Calculated properties

| Formula | Symmetry | Method | Electric field gradient (EFG) Vzz at iron nuclei [×10²¹ V/m²] | η of the EFG at Fe | Electric field gradient (EFG) Vzz at sulfur nuclei [×10²¹ V/m²] | η of the EFG at S | Unsigned quadrupole coupling constant (QCC) of S [MHz] | Highest pure quadrupole resonance frequency of sulfur [MHz] |
|---|---|---|---|---|---|---|---|---|
| Fe1 Nb3 S6 | P6322 | r²SCAN | 11.1 | 0.34 | 3.30 | 0.44 | 5.54 | 2.86 |